Calculated properties

* FrBrCl2 in R-3m: r2SCAN+rVV10 unit cell volume (hexagonal axes, 12 atoms) 397.6 Å³, volume per atom 33.13 Å³
* ferrous dititanate in Cmcm: HSE06 cell volume V 367.1 Å³, number of formula units Z 4
* Mn₂HgS₂Te in Imm2: MACE-MPA-0 (machine-learned potential) (remark: not the ground state) unit cell volume (Z = 2) 320.3 Å³
* ReAgAl in P4/nmm: PBE volume of the unit cell 94.14 Å³, number of atoms in the cell 6, volume per atom 15.69 Å³
* TaGaAl₂ in I4/mmm: r2SCAN cell volume 125.0 Å³, number of formula units Z 2
* Fe₆PtPdMn₂ in P4mm: MACE-MPA-0 (machine-learned potential) conventional cell volume 124.0 Å³, number of atoms in the cell 10, volume per atom 12.40 Å³
* calcium monoaluminate in P6₃22: HSE06 unit cell volume (14 atoms) 186.9 Å³, volume per atom 13.35 Å³
* Mg₄V₅O₉ in C2/m: r2SCAN+U unit cell volume (Z = 2) 351.7 Å³
* Cu₂In₄SbPTe₄ in C222: PET-OMat-S (machine-learned potential) cell volume V 747.9 Å³, number of formula units Z 2
* Sc₃Mn₂Zn in P4/mmm: MACE-MPA-0 (machine-learned potential) unit cell volume (6 atoms) 109.0 Å³, volume per atom 18.16 Å³
* C₁₀H₁₂N₂O₄ in P-1: rVV10 volume of the unit cell 241.5 Å³, number of atoms in the cell 28
* Gd₂LuScO₆ in P2₁/c: SevenNet-l3i5 (machine-learned potential) unit cell volume (Z = 2) 266.9 Å³, volume per atom 13.35 Å³